| formula | space group | method | result |
|---|---|---|---|
| Li₂ZnAlSi₂ | P4̄m2, tetragonal | r2SCAN meta-GGA | unit cell volume 101.2 Å³; number of atoms in the cell 6 |
| Cd₃Ga₂Te₆ | C2, monoclinic | r2SCAN meta-GGA | unit cell volume (Z = 2) 739.4 Å³ |
| YbAs | Fm-3m | HISS | unit cell volume (Z = 4) 203.8 Å³ |
| Cu₂Al | Cmcm, orthorhombic | AM05 | unit cell volume 147.3 Å³; number of atoms in the cell 12 |
| BaFe2P2 | I4/mmm | r2SCAN meta-GGA | unit cell volume (Z = 2) 193.0 Å³ |
| AlB | Cmcm, orthorhombic | r2SCAN meta-GGA | unit cell volume (Z = 4) 79.28 Å³ |
| NaNiMnF₆ | P1, triclinic | r2SCAN+U | unit cell volume 113.0 Å³; number of formula units Z 1; volume per atom 12.55 Å³ |
| AgCu₂Sn | Pmm2, orthorhombic | DFT (PBEsol) | unit cell volume 123.2 Å³; number of atoms in the cell 8 |
| Co2CuAu3In6 | P2/m | DFT (PBEsol) | unit cell volume (12 atoms) 239.5 Å³; volume per atom 19.95 Å³ |
| MgHgIn4S8 | F-43m | PET-MAD-S 1.6 (machine-learned potential) | unit cell volume (56 atoms) 1283 Å³ |
| Na₃Al₂(PO₄)₃ | Ia3̄d, cubic | r2SCAN meta-GGA | unit cell volume (Z = 8) 1554 Å³ |
| Ni4Ga3Ge | R3 | r2SCAN meta-GGA | unit cell volume (hexagonal axes) 294.7 Å³; number of formula units Z 3 |
| Y₃InAlN₅ | R3m, rhombohedral | DFT-LDA | unit cell volume (hexagonal axes) 373.7 Å³; number of formula units Z 3; volume per atom 12.46 Å³ |
| GeNb₃C₃Sn | R3m, rhombohedral | DFT (PBEsol) | unit cell volume (hexagonal axes, 24 atoms) 386.5 Å³ |
| In2Ga3AlN6 | P3m1 | DFT (PBEsol) | unit cell volume 150.5 Å³; number of atoms in the cell 12 |
| V5Mo | P4/mmm | BLYP | unit cell volume (6 atoms) 86.02 Å³ |
| Hf₃STe₃Se₂ | P1, triclinic | HSE06+D3(BJ) | unit cell volume 234.0 Å³; number of formula units Z 1 |
| KMgSb | P4/nmm, tetragonal | r2SCAN meta-GGA | unit cell volume (6 atoms) 191.5 Å³; volume per atom 31.91 Å³ |
| BaMgInGa₂ | F222, orthorhombic | PET-OMat-S (machine-learned potential) | unit cell volume (60 atoms) 1572 Å³ |
| Ba4RhSb | C2/c | r2SCAN meta-GGA | unit cell volume (Z = 4) 1005 Å³ |
| Pt8Cu | I4/mmm | r2SCAN meta-GGA | unit cell volume (Z = 2) 269.1 Å³ |
| Rh₅Al | Cmmm, orthorhombic | r2SCAN meta-GGA | unit cell volume (Z = 2) 164.4 Å³ |
| AgRhF₆ | P1̄, triclinic | r2SCAN meta-GGA | unit cell volume 108.2 Å³; number of formula units Z 1; volume per atom 13.53 Å³ |
| ScZrS | P4/nmm, tetragonal | DFT (PBEsol) | unit cell volume (6 atoms) 117.2 Å³ |
| Ca₃Ir₂Zn₃ | Cmcm, orthorhombic | MACE-MPA-0 (machine-learned potential) | unit cell volume (Z = 4) 691.9 Å³; volume per atom 21.62 Å³ |
| Sn₃GeO₈ | I4̄2m, tetragonal | r2SCAN meta-GGA | unit cell volume 259.9 Å³; number of atoms in the cell 24 |
| Pt₃Ni₁₂Al | P4/mmm, tetragonal | DFT (PBE) | unit cell volume 190.4 Å³; number of formula units Z 1 |
| CsSbI₆ | R3̄m, rhombohedral | HSE06 hybrid DFT | unit cell volume (hexagonal axes, 24 atoms) 1121 Å³; volume per atom 46.70 Å³ |
| CdBe5S4Te2 | P3m1 | SevenNet-0 (machine-learned potential) | unit cell volume 227.8 Å³; number of atoms in the cell 12; volume per atom 18.98 Å³ |
| CuGaAl | F4̄3m, cubic | DFT (PBEsol) | unit cell volume 186.2 Å³; number of atoms in the cell 12 |
| Sr2Br3Cl | P-4m2 | r2SCAN meta-GGA | unit cell volume 195.3 Å³; number of atoms in the cell 6; volume per atom 32.56 Å³ |
| Cu2ZnGeSeSTe2 | Cm | MACE-MPA-0 (machine-learned potential) | unit cell volume 390.7 Å³; number of atoms in the cell 16 |